[r²SCAN + SOC] Cr-Co-Ir compound Cr2CoIr9 [No. 123]: orbital magnetic moment of chromium with spins along c = 0.052 Bohr magnetons, μ_orb of Cr (spins ∥ [110]) = 0.054 Bohr magnetons
[Meep, on PBEsol] Pt-In-Sn compound Pt6InSn [No. 123], gap: HSE06: two-pitch best-focus delta of the mask = 5.8 nm, image contrast of the mask's dense lines = 96.9 %
[r²SCAN] Ba-Ca-Au compound BaCa2Au4 [No. 71]: magnitude of e²qQ/h at the Ca site = 0.608 MHz, highest pure quadrupole resonance frequency of calcium = 0.124 MHz
[r²SCAN] AlB2-type ZrB2 [P6/mmm]: magnetic moment = 0.00 Bohr magnetons per atom
[r²SCAN with HSE06 band edges] Ba2ZnSi2O7 [No. 15], point defect Va(Zn), growth conditions giving the lowest defect formation energy: defect formation enthalpy with the Fermi energy at midgap = 2.21 eV
[r²SCAN] Ca2Y2AgAuTe6 [No. 38]: lattice parameter a = 11.43 Å, unit-cell edge length b = 4.303 Å, cell length c = 14.49 Å, mass density = 6.195 g/cm3, average nearest-neighbor distance = 2.905 Å, shortest Te–neighbor distance in the first coordination shell = 2.741 Å
[r²SCAN + SOC] Na3AuO2 (sodium gold oxide) [No. 136], p-type conduction (remark: The holes are so heavy that they may hop rather than move in bands, which the calculation assumes): absolute Seebeck coefficient S(T = 300 K) at doping level N = 1e+18 cm⁻³ = 699 μV K⁻¹, absolute Seebeck coefficient S(T = 300 K) at doping level N = 1e+19 cm⁻³ = 501 μV K⁻¹, absolute Seebeck coefficient S(T = 300 K) at doping level N = 1e+20 cm⁻³ = 304 μV K⁻¹, absolute Seebeck coefficient S(T = 300 K) at doping level N = 1e+21 cm⁻³ = 121 μV K⁻¹
[r²SCAN+D3(BJ)-ATM] α′-gallium(III) sulfide [No. 9]: lowest zone-center optical phonon frequency (negative if imaginary) = 73.80 cm^-1, relative permittivity εr (electronic contribution, averaged over directions) = 5.536, direction-averaged n(0) = 2.353 [measured: Ga2S3 (γ, F-43m): electronic permittivity = 5.8 (298 K, infrared reflectivity)]
[HSE06 + SOC] Ag2CdGeTe2Se2 [No. 5], p-type conduction: peak relaxation-time-normalized power factor at room temperature = 9.7 ×10¹⁰ W/(m K² s), peak relaxation-time-normalized power factor at 600 K = 28 ×10¹⁰ W/(m K² s), peak relaxation-time-normalized power factor at 900 K = 47 ×10¹⁰ W/(m K² s)
[r²SCAN] SrCaSn6 [P-6m2]: DOS at the Fermi level = 0.44 per eV per atom
[HSE06 + SOC] BaSi7P10 [P1]: Seebeck coefficient S of the undoped material at 900 K = -590 μV K⁻¹
[GGA-PBEsol] KNaCdTe2 (potassium sodium cadmium telluride) [No. 119] (remark: without LO-TO splitting): highest optical phonon frequency at Γ = 210 cm^-1
[r²SCAN+U shifted to the HSE06 gap] RbSrMoF6 (rubidium strontium molybdenum fluoride) [No. 74]: refractive index extrapolated to infinite wavelength = 1.50, optical dielectric constant = 2.26, refractive index at 589 nm = 1.51, long-wavelength refractive-index anisotropy = 0.024, birefringence Δn at 589 nm = 0.025, V-number = 63
[GGA-PBEsol] Mg2ZnN2 (magnesium zinc nitride) [No. 139] (remark: without LO-TO splitting): highest optical phonon frequency at Γ = 722 cm^-1
[HSE06 + SOC] chalcopyrite silver indium telluride: undoped thermopower S at 600 K with relaxation time inversely proportional to the DOS = -664 μV K⁻¹, undoped thermopower S at 900 K with relaxation time inversely proportional to the DOS = -441 μV K⁻¹
[HSE06+D3(BJ)] TaHf2S2Se4 [No. 8]: mean density of states in a window of roughly ±0.2 eV centred on EF = 0.309 states/eV per atom